Computed values

[r²SCAN] BaZn4Zr (space group #191): Ba 5p orbital occupancy per atom = 6.0, barium 5p band centre (filled states only, Fermi level at zero) = -14.11 eV, Zr 4d orbital occupancy per atom = 3.9, zirconium 4d band centre (filled states only, Fermi level at zero) = -1.82 eV, Zn 3d orbital occupancy per atom = 10, zinc 3d band centre (filled states only, Fermi level at zero) = -7.26 eV
[r2SCAN+rVV10] Sn(100)–α-In2Se3 monolayer (octahedral In down) interface: unrelaxed work of separation W_sep = 0.461 J/m^2, interfacial spacing = 3.091 Å, work function Φ of the contact = 4.182 eV, sheet-induced vacuum level shift = -0.348 eV
[r2SCAN+rVV10] WB(001)/RuSi(100) (remark: this method failed a lab check: work of separation): work of separation = 4.15 J/m^2
[r2SCAN+rVV10] Fm-3m Pt(100) on Cmcm Ta3N5(023): shortest film–substrate distance = 2.00 Å, interface dipole Δ = 0.55 eV